Calculated properties

| crystal | space group | functional | Drude plasma energy ħΩ_p [eV] | rms electron group velocity at EF [×10⁵ m/s] | product of resistivity and mean free path [×10⁻¹⁶ Ω m²] | minimum unscreened plasma frequency [eV] | maximum Drude plasma frequency [eV] | resistivity scaling figure of merit ρλ for the best axis [×10⁻¹⁶ Ω m²] |
|---|---|---|---|---|---|---|---|---|
| Hf3MnIr2 intermetallic | No. 65 | r²SCAN | 4.73 | 7.18 | 15.9 | 3.38 | 6.40 | 8.66 |
| Y2Ir3ZnSi4 | P-4m2 | r²SCAN | 4.26 | 5.10 | 14.9 | 2.64 | 4.87 | 11.4 |
| Y3Ni3Al intermetallic | No. 63 | r²SCAN | 3.03 | 2.95 | 17.7 | 2.48 | 3.83 | 12.7 |
| YNiAl2 intermetallic | No. 62 | r²SCAN | 2.63 | 3.66 | 27.4 | 1.98 | 3.44 | 16.7 |
| Zr3Pt4Si4 (zirconium platinum silicide) | No. 71 | r²SCAN | 1.65 | 3.21 | 70.7 | 1.39 | 1.80 | 63.6 |
| CaMgIn | P-62m | r²SCAN | 3.35 | 6.78 | 34.0 | 1.15 | 5.57 | 13.2 |
| LiBaHgF6 (lithium barium mercury fluoride) | No. 149 | r²SCAN | 0.55 | 0.46 | 86.4 | 0.36 | 0.63 | 69.7 |
| Mg3Ni2Sn3 intermetallic | No. 63 | r²SCAN | 4.79 | 6.40 | 14.6 | 4.03 | 5.23 | 12.7 |
| Sn3AsS6 | No. 11 | r2SCAN+rVV10 | 1.34 | 2.73 | 82.4 | 0.31 | 2.26 | 29.6 |
| CaMn3Ge2 | P63/mmc | r²SCAN | 3.31 | 3.95 | 21.2 | 3.24 | 3.46 | 19.5 |
| Hf2Pd9Cu | P4/mmm | r²SCAN | 3.77 | 3.98 | 16.9 | 2.10 | 4.38 | 13.5 |
| Pd4CuBi intermetallic | No. 12 | r²SCAN | 5.16 | 6.49 | 12.5 | 4.31 | 5.70 | 10.0 |